Q: What does PET-OMAD-S (machine-learned potential) give for Cs3RbTe2 (space group P-4m2)?
A: The volume is 54.9 Å³/atom.